{"compound": "Co2 Hf3 Si3", "space_group": "Cmcm", "method": "r2SCAN", "shear modulus [GPa]": 112, "Young modulus [GPa]": 278, "Poisson's ratio": 0.24, "density [g/cm3]": 10.2, "bulk modulus [GPa]": 178, "A^U": 0.21}
{"compound": "Co2 In1 Mn1", "space_group": "P4/mmm", "method": "r2SCAN", "net spin moment [Bohr magnetons per atom]": 0.00}
{"compound": "neodymium diselenide", "space_group": "P21/c", "method": "r2SCAN+rVV10", "shear modulus [GPa]": 41.6, "Young modulus [GPa]": 105, "Poisson's ratio": 0.26, "density [g/cm3]": 6.76, "bulk modulus [GPa]": 74.1, "A^U": 0.38}
{"compound": "iridium monosilicide", "space_group": "Pmmn", "method": "LDA", "DOS within ~0.2 eV of E_F [states/eV per atom]": 0.450, "Fermi velocity averaged over the Fermi surface [10⁵ m/s]": 5.219}